DFT results

According to r2SCAN meta-GGA, Hf3Zr2NbN6 (C2/m) has a N(E_F) of 0.28 per eV per atom.

At the r2SCAN meta-GGA level, ReN2 (P21/c) shows a N(E_F) of 0.033 per eV per atom.

According to r2SCAN meta-GGA, V2Ni3Ru3 (Pmmm, No. 47) has a N(E_F) of 0.67 per eV per atom.

According to r2SCAN meta-GGA, Pd2P (Pnma, No. 62) has a N(E_F) of 0.47 per eV per atom.

According to r2SCAN meta-GGA, Ni5Sb2 (C2/m, No. 12) has a N(E_F) of 0.73 per eV per atom.

According to r2SCAN meta-GGA, Sc6PdCu5 (Cmmm, No. 65) has a N(E_F) of 0.63 per eV per atom.

At the r2SCAN+rVV10 level, YBiS (P4/nmm) shows a N(E_F) of 0.30 per eV per atom.

According to r2SCAN+rVV10, Y6IrTe5 (C2/m, No. 12) has a N(E_F) of 0.45 per eV per atom.

At the r2SCAN meta-GGA level, La5CoZn2 (Pbam, No. 55) shows a N(E_F) of 1.07 per eV per atom.

At the r2SCAN meta-GGA level, LaNiPdZn (R3m) shows a N(E_F) of 0.49 per eV per atom.

According to r2SCAN meta-GGA, Ce2Pt2Pb (P4/mbm) has a N(E_F) of 0.94 per eV per atom.

At the r2SCAN meta-GGA level, Ti6VMn2 (C2/m, No. 12) shows a N(E_F) of 0.99 per eV per atom.

According to r2SCAN meta-GGA, Sc3Ag2Zn4 (C2/m) has a N(E_F) of 0.54 per eV per atom.

At the r2SCAN meta-GGA level, PdZn11In (C2/m, No. 12) shows a N(E_F) of 0.29 per eV per atom.

According to r2SCAN meta-GGA, Nb2Si (Pnma, No. 62) has a N(E_F) of 0.35 per eV per atom.

According to r2SCAN meta-GGA, Sr2AuZn (P21/m) has a N(E_F) of 0.63 per eV per atom.

According to r2SCAN meta-GGA, Mg4AlSn (P4/mmm, No. 123) has a N(E_F) of 0.33 per eV per atom.

At the r2SCAN meta-GGA level, Ti6CP2 (C2/m, No. 12) shows a N(E_F) of 0.70 per eV per atom.

At the r2SCAN meta-GGA level, ScZr3N (Pm-3m) shows a N(E_F) of 0.89 per eV per atom.

At the r2SCAN meta-GGA level, Fe19Ge12 (C2, No. 5) shows a N(E_F) of 0.51 per eV per atom.

According to r2SCAN meta-GGA, Pt4Zn7Ga (P-1) has a N(E_F) of 0.26 per eV per atom.

At the r2SCAN meta-GGA level, Sc4C5 (Pbam, No. 55) shows a N(E_F) of 0.31 per eV per atom.

At the r2SCAN+rVV10 level, Y5SiBi4 (I4/m, No. 87) shows a N(E_F) of 0.26 per eV per atom.

According to r2SCAN meta-GGA, ScRuRhIn (Pmmm, No. 47) has a N(E_F) of 0.45 per eV per atom.

At the r2SCAN meta-GGA level, Y4Ru3 (I-43m, No. 217) shows a N(E_F) of 0.48 per eV per atom.

According to r2SCAN+rVV10, AgNbTe2 (Cm, No. 8) has a N(E_F) of 0.23 per eV per atom.

At the r2SCAN+rVV10 level, LaPdBi2 (I4/mmm) shows a N(E_F) of 0.58 per eV per atom.

According to r2SCAN meta-GGA, La8IrAu2C (P-1) has a N(E_F) of 0.89 per eV per atom.

According to r2SCAN meta-GGA, Ba8PtAg2Au (P2/m, No. 10) has a N(E_F) of 0.83 per eV per atom.

At the r2SCAN+rVV10 level, PdInBi3 (C2/m, No. 12) shows a N(E_F) of 0.37 per eV per atom.

According to r2SCAN meta-GGA, Sc3MgO (Cm) has a N(E_F) of 0.64 per eV per atom.

At the r2SCAN+rVV10 level, niobium disulfide (R-3m, No. 166) shows a N(E_F) of 0.62 per eV per atom.